When LiBr(H2O) (phase not stated) is measured, the density is 2.51 g/cm³. r²SCAN+rVV10 predicts that LiBr·H2O (Pmma) has a distance to the convex hull of 0.0 meV per atom, a cohesive energy per atom of 3.49 eV atom⁻¹ and a volumetric mass density of 2.79 g/cc.
r²SCAN+rVV10 gives monoclinic C₁₂H₁₆Cl₄CuN₂ (C2/c, no. 15) a distance to the convex hull of 139 meV per atom, a cohesive energy per atom of 4.50 eV atom⁻¹ and a volumetric mass density of 1.69 g/cc.